Computed values

According to r2SCAN with HSE06 band edges, manganese substituting for gallium in Ga₂₇As₂₆N (P1, #1) (1a position with (x, y, z) = (0.7, 0.38, 0.38)) (remark: further charges may be stable) has an unpaired-spin count for q = -1 of 5.
According to r2SCAN with HSE06 band edges, a tungsten monovacancy in indium tungsten oxide (In₆WO₁₂) (R3̄, #148) has an unpaired-spin count for q = +4 of 2, an unpaired-spin count for q = +3 of 1, an unpaired-spin count for q = 0 of 0.00, an unpaired-spin count for q = -1 of 1, an unpaired-spin count for q = -2 of 0.00 and an unpaired-spin count for q = -6 of 0.00.
According to r2SCAN with HSE06 band edges, lanthanum substituting for strontium in SrWO₄ (strontium tungstate) (P4/nbm, #125) (remark: further charges may be stable) has an unpaired-spin count for q = +1 of 0.00 and an unpaired-spin count for q = 0 of 1.
At the r2SCAN with HSE06 band edges level, a magnesium monovacancy in MgAl₂SiN₄ (I4̄2m, #121) (remark: further charges may be stable) shows an unpaired-spin count for q = -1 of 1 and an unpaired-spin count for q = -2 of 0.00.
According to r2SCAN with HSE06 band edges, interstitial O in brownmillerite Sr2In2O5 (Ima2) (remark: further charges may be stable) has an unpaired-spin count for q = 0 of 0.00, an unpaired-spin count for q = -1 of 1 and an unpaired-spin count for q = -2 of 0.00.
At the r2SCAN with HSE06 band edges level, lanthanum substituting for strontium in Sr₂MgMoO₆ (strontium magnesium molybdate) (I4/m, #87) (remark: further charges may be stable; Its formation energy is below zero at every Fermi level, so either the crystal takes up this defect in bulk, or a competing phase that would limit it isn't listed) shows an unpaired-spin count for q = +1 of 0.00 and an unpaired-spin count for q = 0 of 1.
At the r2SCAN+rVV10 with HSE06 band edges level, nitrogen substituting for tellurium in B8 magnesium telluride (remark: further charges may be stable) shows an unpaired-spin count for q = 0 of 1 and an unpaired-spin count for q = -1 of 0.00.
At the r2SCAN+rVV10 with HSE06 band edges level, arsenic substituting for tellurium in cesium telluride (Cs₂Te₃) (Cmc2₁, #36) (4a position with (x, y, z) = (0, 0.28, 0.65)) shows an unpaired-spin count for q = +1 of 0.00, an unpaired-spin count for q = 0 of 1 and an unpaired-spin count for q = -1 of 0.00.